First-principles data

We ran r2SCAN on BaRhSn4 (space group No. 63) and found that its bandwidth of hyperbolic dispersion is 0.00 eV and its average interband dielectric loss factor ε″ over the 800–2500 nm band is 47.
When PtCu2Zn6 (space group No. 164) is calculated with r2SCAN, the bandwidth of hyperbolic dispersion is 0.00 eV and the average interband dielectric loss factor ε″ over the 800–2500 nm band is 37.
We ran r2SCAN on Mg4IrAg2 (space group No. 166) and found that its bandwidth of hyperbolic dispersion is 0.00 eV and its average interband dielectric loss factor ε″ over the 800–2500 nm band is 28.
We ran r2SCAN on Hf2Au8Al (space group No. 71) and found that its bandwidth of hyperbolic dispersion is 0.00 eV and its average interband dielectric loss factor ε″ over the 800–2500 nm band is 39.
When Hf3Ir2Zn (space group No. 65) is calculated with r2SCAN, the bandwidth of hyperbolic dispersion is 0.00 eV and the average interband dielectric loss factor ε″ over the 800–2500 nm band is 29.
When SrMg3Zn (space group P21/m) is calculated with r2SCAN, the bandwidth of hyperbolic dispersion is 0.00 eV and the average interband dielectric loss factor ε″ over the 800–2500 nm band is 53.
We ran r2SCAN on Zr3GeN2 (space group P63/mmc) and found that its bandwidth of hyperbolic dispersion is 0.00 eV and its average interband dielectric loss factor ε″ over the 800–2500 nm band is 45.
When BaSn2Te4 (space group No. 97) is calculated with r2SCAN+rVV10, the bandwidth of hyperbolic dispersion is 0.00 eV and the average interband dielectric loss factor ε″ over the 800–2500 nm band is 6.0.
When La8RhCu2 (space group No. 12) is calculated with r2SCAN, the bandwidth of hyperbolic dispersion is 0.00 eV and the average interband dielectric loss factor ε″ over the 800–2500 nm band is 52.
We ran r2SCAN on NbMo2B4 (space group Immm) and found that its bandwidth of hyperbolic dispersion is 0.00 eV and its average interband dielectric loss factor ε″ over the 800–2500 nm band is 58.
When Mg5ZnSn (space group No. 123) is calculated with r2SCAN, the bandwidth of hyperbolic dispersion is 0.00 eV and the average interband dielectric loss factor ε″ over the 800–2500 nm band is 33.
When WRu3 (space group No. 187) is calculated with r2SCAN, the bandwidth of hyperbolic dispersion is 0.00 eV and the average interband dielectric loss factor ε″ over the 800–2500 nm band is 54.
We ran r2SCAN on La6Ru2Sn (space group No. 12) and found that its bandwidth of hyperbolic dispersion is 0.00 eV and its average interband dielectric loss factor ε″ over the 800–2500 nm band is 40.
We ran r2SCAN on La2PdZn4Ga3 (space group No. 115) and found that its bandwidth of hyperbolic dispersion is 0.00 eV and its average interband dielectric loss factor ε″ over the 800–2500 nm band is 38.
When Pd7In5 (space group No. 12) is calculated with r2SCAN, the bandwidth of hyperbolic dispersion is 0.00 eV and the average interband dielectric loss factor ε″ over the 800–2500 nm band is 25.
We ran r2SCAN on Ba4Mg3In (space group No. 123) and found that its bandwidth of hyperbolic dispersion is 0.00 eV and its average interband dielectric loss factor ε″ over the 800–2500 nm band is 26.